Calculations on SeI2 (P42/mnm) with optB86b-vdW yield a ρ of 4.55 g/cm³ and an energy above the convex hull of competing phases of 111 meV per atom. With r2SCAN, we obtain for Cs2BiGaBr6 (Fm-3m) a ρ of 4.41 g/cm³, an energy above the convex hull of competing phases of 71 meV per atom and an E_coh per atom of 2.77 eV atom⁻¹.